* FeCo3Si4 (R3): LDA net magnetic moment 0.00 μB/formula unit
* Au4Cs (P-6m2): r2SCAN net magnetic moment 0.00 μB/formula unit